According to r2SCAN with spin–orbit coupling, hole carriers in ZnInGaSe$_2$S$_2$ (P1, No. 1) has a maximum PF/τ at 300 K of 12 ×10¹⁰ W/(m K² s), a maximum PF/τ at 600 K of 31 ×10¹⁰ W/(m K² s) and a maximum PF/τ at 900 K of 46 ×10¹⁰ W/(m K² s).
According to DFT-r2SCAN, the sodium lead chloride Na$_4$PbCl$_6$ (Cmcm, No. 63) has a d$_{NN}$(Na–Cl) of 2.74 Å and a d$_{NN}$(Pb–Cl) of 2.88 Å.
According to PBEsol+DMFT, V substituting for Co in CoPt3 (Pm-3m) (1 in 8) has a maximum dynamically screened moment of a d shell in the paramagnetic state of 1.709 Bohr magnetons and a largest instantaneous d-electron local moment of 1.954 Bohr magnetons.
At the vdW-DF level, the indium zirconium fluoride InZrF$_5$ (Imm2, No. 44) shows an E$_{form}$ of -3.38 eV per atom.